AM05 predicts that NbSi2 in Cmcm has a unit cell volume (Z = 4) of 176.4 Å³.